{"formula": "YCuAl3", "sg": "Pnma", "xc": "DFT (r2SCAN)", "conventional cell volume [Å³]": 356.0, "number of atoms in the cell": 20}
{"formula": "tetragonal W-Pt-Au compound WPtAu", "sg": "I4mm, no. 107", "xc": "MACE-MPA-0 (machine-learned potential)", "conventional cell volume [Å³]": 97.38, "number of atoms in the cell": 6}
{"formula": "tetragonal magnesium beryllium zinc sulfide (MgBe2ZnS4)", "sg": "P-42m, no. 111", "xc": "hybrid DFT (HSE06)", "conventional cell volume [Å³]": 140.7, "number of formula units Z": 1}
{"formula": "orthorhombic CsSmGeSe4", "sg": "P212121, no. 19", "xc": "revPBE+D3", "conventional cell volume [Å³]": 859.6, "number of atoms in the cell": 28}
{"formula": "orthorhombic cobalt carbide (Co2C)", "sg": "Pnnm, no. 58", "xc": "CHGNet 0.3.0 (machine-learned potential)", "conventional cell volume (6 atoms) [Å³]": 55.41}
{"formula": "Ca5MgPd6", "sg": "Immm", "xc": "DFT (r2SCAN)", "conventional cell volume (24 atoms) [Å³]": 493.0, "volume per atom [Å³]": 20.54}
{"formula": "trigonal Ti2CN", "sg": "P-3m1, no. 164", "xc": "DFT (LDA)", "conventional cell volume (12 atoms) [Å³]": 114.0, "volume per atom [Å³]": 9.498}
{"formula": "Mg2VI6", "sg": "P-31m", "xc": "r2SCAN+D3(BJ)", "conventional cell volume [Å³]": 302.7, "number of atoms in the cell": 9}
{"formula": "tetragonal sodium gallium oxide (NaGaO2)", "sg": "I-42d, no. 122", "xc": "r2SCAN+rVV10", "conventional cell volume (16 atoms) [Å³]": 201.9}
{"formula": "tetragonal Ag-Ni-Cu compound Ag2NiCu", "sg": "P4/mmm, no. 123", "xc": "PET-OMat-S (machine-learned potential)", "conventional cell volume (Z = 1) [Å³]": 57.71}
{"formula": "monoclinic TaSeS", "sg": "Pm, no. 6", "xc": "rev-vdW-DF2", "conventional cell volume (Z = 4) [Å³]": 245.6}
{"formula": "B11 ZrAg", "sg": "P4/nmm, no. 129", "xc": "DFT-PBEsol", "conventional cell volume (4 atoms) [Å³]": 77.48, "volume per atom [Å³]": 19.37}
{"formula": "In4AlGaN6", "sg": "Pm", "xc": "hybrid DFT (HSE06)", "conventional cell volume [Å³]": 165.7, "number of formula units Z": 1}
{"formula": "triclinic Co-Ni-Cu compound CoNi4Cu3", "sg": "P1, no. 1", "xc": "DFT-PBEsol", "conventional cell volume [Å³]": 85.68, "number of formula units Z": 1}
{"formula": "tetragonal K-Cd-Bi compound KCd4Bi3", "sg": "P4/mmm, no. 123", "xc": "MACE-MPA-0 (machine-learned potential)", "conventional cell volume [Å³]": 263.5, "number of atoms in the cell": 8}
{"formula": "monoclinic BeGe2P2", "sg": "P21, no. 4", "xc": "r2SCAN+rVV10", "conventional cell volume [Å³]": 1102, "number of formula units Z": 12}
{"formula": "cubic calcium oxide (Ca4O3)", "sg": "P-43m, no. 215", "xc": "DFT (r2SCAN)", "conventional cell volume [Å³]": 150.2, "number of atoms in the cell": 7}
{"formula": "rhombohedral potassium cadmium mercury phosphide (KCd2Hg2P3)", "sg": "R-3m, no. 166", "xc": "DFT (r2SCAN)", "conventional cell volume (hexagonal axes, Z = 3) [Å³]": 599.9}
{"formula": "triclinic SrPb2O2Br2", "sg": "P-1, no. 2", "xc": "DFT (LDA)", "conventional cell volume [Å³]": 165.3, "number of atoms in the cell": 7}
{"formula": "rhombohedral scandium molybdenum nitride (ScMoN2)", "sg": "R-3m, no. 166", "xc": "DFT (r2SCAN)", "conventional cell volume (hexagonal axes) [Å³]": 251.5, "number of atoms in the cell": 24}
{"formula": "Rh", "sg": "Fm-3m", "xc": "CHGNet 0.3.0 (machine-learned potential)", "conventional cell volume (4 atoms) [Å³]": 56.92}
{"formula": "RbNaCdTe2", "sg": "Cccm", "xc": "SevenNet-0 (machine-learned potential)", "conventional cell volume [Å³]": 752.1, "number of atoms in the cell": 20}
{"formula": "rhombohedral KSn2(AsO4)3", "sg": "R-3c, no. 167", "xc": "DFT (r2SCAN)", "conventional cell volume (hexagonal axes, 108 atoms) [Å³]": 1656}
{"formula": "rhombohedral titanium aluminum carbide (TiAl8C7)", "sg": "R-3m, no. 166", "xc": "hybrid DFT (HSE06)", "conventional cell volume (hexagonal axes, Z = 3) [Å³]": 538.1, "volume per atom [Å³]": 11.21}
{"formula": "trigonal hafnium niobium carbide (HfNb2C3)", "sg": "P-3m1, no. 164", "xc": "MACE-MPA-0 (machine-learned potential)", "conventional cell volume (Z = 2) [Å³]": 162.1}
{"formula": "trigonal rubidium titanium platinum bromide (Rb4TiPtBr12)", "sg": "P-3m1, no. 164", "xc": "DFT-PBEsol", "conventional cell volume (Z = 1) [Å³]": 577.8}
{"formula": "cubic copper iron selenide (Cu3FeSe4)", "sg": "P-43m, no. 215", "xc": "DFT (LDA)", "conventional cell volume [Å³]": 152.6, "number of formula units Z": 1}
{"formula": "monoclinic TlGaSe2", "sg": "C2/c", "xc": "r2SCAN+rVV10", "conventional cell volume (64 atoms) [Å³]": 1773}
{"formula": "orthorhombic rubidium oxide (Rb2O2)", "sg": "Immm, no. 71", "xc": "DFT (r2SCAN)", "conventional cell volume (8 atoms) [Å³]": 176.8}
{"formula": "orthorhombic Pt-Sn compound Pt4Sn", "sg": "Imma, no. 74", "xc": "PET-MAD-S 1.6 (machine-learned potential)", "conventional cell volume (Z = 4) [Å³]": 328.9}
{"formula": "tetragonal lead scandium oxide (Pb3Sc2O6)", "sg": "I4/mmm, no. 139", "xc": "WC", "conventional cell volume [Å³]": 336.1, "number of formula units Z": 2, "volume per atom [Å³]": 15.28}
{"formula": "rhombohedral TiSi3C4", "sg": "R3m, no. 160", "xc": "DFT-PBEsol", "conventional cell volume (hexagonal axes, Z = 3) [Å³]": 262.7}